HSE06 + spin-orbit coupling gives CdTe (#181) an intrinsic S at T = 600 K (DOS scattering model) of -667 μV/K and an intrinsic S at T = 900 K (DOS scattering model) of -440 μV/K.
r²SCAN predicts that TaNi6Sn (#123) has a per-atom electron population of the occupied Sn(5p) states of 3.1 and an occupied Sn 5p band center relative to the Fermi level of -4.78 eV.
PBEsol+DMFT predicts that CrPd6Au2 (#12) has a largest persistent d-electron local moment in the paramagnet of 4.223 Bohr magnetons and a largest instantaneous d-shell magnetic moment of 4.327 Bohr magnetons.
r2SCAN+U gives PbV2O7 (#163) (element: O) a surface oxygen vacancy formation energy of 0.99 eV.
r²SCAN predicts that Ti3BN (#62) has a density ρ of 4.80 g/cm³, an energy relative to competing phases of 16 meV atom⁻¹, an E_coh of 6.21 eV per atom and a D(EF) of 0.52 per eV per atom.
HSE06 gives InSc2AlO5 (#156) a computed Eg of 0.00 eV.
r²SCAN predicts that ZrMoN (#129) (under 16 GPa) (remark: without LO-TO splitting) has a highest-frequency Γ mode without LO–TO splitting of 605 1/cm.
r2SCAN+U predicts that CuCo2O4 (Imma) has a cell volume per atom of 9.8 Å³ per atom.